DFT results

SrPa2S6 (P-31m) was studied in r2SCAN + SOC, where its valence-band spin splitting equals 0.00 meV, its valence-band linear Rashba/Dresselhaus spin-splitting coefficient equals 0.00 eV Å, its spin splitting Δ_CB equals 0.00 meV and its conduction-band spin-splitting coefficient α equals 0.00 eV Å.
Ca11AlP9 (Iba2) was studied in r2SCAN + SOC, where its valence-band spin splitting equals 0.00 meV and its spin splitting Δ_CB equals 1 meV.
Within r2SCAN + SOC, Rb2GaAlSe4 (Fddd) is found to have a valence-band spin splitting of 0.00 meV, a valence-band linear Rashba/Dresselhaus spin-splitting coefficient of 0.00 eV Å, a spin splitting Δ_CB of 0.00 meV and a conduction-band spin-splitting coefficient α of 0.00 eV Å.
Within r2SCAN + SOC, RbAg2Br2Cl (P2_1/m) is found to have a valence-band spin splitting of 0.00 meV, a valence-band linear Rashba/Dresselhaus spin-splitting coefficient of 0.00 eV Å, a spin splitting Δ_CB of 0.00 meV and a conduction-band spin-splitting coefficient α of 0.00 eV Å.